According to r2SCAN + SOC, CaMgSn (space group Pnma) (remark: The undoped crystal's own electrons and holes change the coefficient by 10 μV/K or more up to 10²⁰ per cm³ at 300 K, up to 10²⁰ at 600 K and up to 10²⁰ at 900 K, and the second set's often at heavier doping and lower temperature too. Those values, of which some even have their sign reversed, hang on the overlap, and on giving electrons and holes the same relaxation time. r2SCAN can close a real gap. HSE06 gives these bands no gap) has a thermopower of the undoped material at room temperature assuming DOS-proportional scattering of 45 μV K⁻¹, a thermopower of the undoped material at 600 K assuming DOS-proportional scattering of 41 μV K⁻¹ and a thermopower of the undoped material at 900 K assuming DOS-proportional scattering of 35 μV K⁻¹. At the r2SCAN + SOC level, Sc$_{4}$GeTe$_{4}$ (space group C2/m) (remark: The undoped crystal's own electrons and holes change the coefficient by 10 μV/K or more up to 10²⁰ per cm³ at 300 K, up to 10²⁰ at 600 K and up to 10²⁰ at 900 K, and the second set's often at heavier doping and lower temperature too. Those values, of which some even have their sign reversed, hang on the overlap, and on giving electrons and holes the same relaxation time. r2SCAN can close a real gap. HSE06 gives these bands no gap) shows a thermopower of the undoped material at room temperature assuming DOS-proportional scattering of 5 μV K⁻¹, a thermopower of the undoped material at 600 K assuming DOS-proportional scattering of 15 μV K⁻¹ and a thermopower of the undoped material at 900 K assuming DOS-proportional scattering of 18 μV K⁻¹. At the r2SCAN + SOC level, ordered CdTe$_{0.875}$Se$_{0.125}$ (space group F$\bar{4}$3m) (remark: The undoped crystal's own electrons and holes change the coefficient by 10 μV/K or more up to 10¹⁸ per cm³ at 900 K, and the second set's often at heavier doping and lower temperature too. Those values hang on the gap, and on giving electrons and holes the same relaxation time. r2SCAN usually makes a gap too narrow. HSE06 gives these bands a gap of 1.12 eV) shows a thermopower of the undoped material at 600 K assuming DOS-proportional scattering of -641 μV K⁻¹ and a thermopower of the undoped material at 900 K assuming DOS-proportional scattering of -425 μV K⁻¹. According to r2SCAN + SOC, CuS$_{2}$F (space group C222$_{1}$) (remark: The undoped crystal's own electrons and holes change the coefficient by 10 μV/K or more up to 10²¹ per cm³ at 300 K, up to 10²¹ at 600 K and up to 10²¹ at 900 K, and the second set's often at heavier doping and lower temperature too. Those values, of which some even have their sign reversed, hang on the overlap, and on giving electrons and holes the same relaxation time. r2SCAN can close a real gap. HSE06 gives these bands no gap) has a thermopower of the undoped material at room temperature assuming DOS-proportional scattering of 0 μV K⁻¹, a thermopower of the undoped material at 600 K assuming DOS-proportional scattering of 0 μV K⁻¹ and a thermopower of the undoped material at 900 K assuming DOS-proportional scattering of -1 μV K⁻¹.